## LaBiO3 (R3c)
r2SCAN meta-GGA results
compression modulus: 45 GPa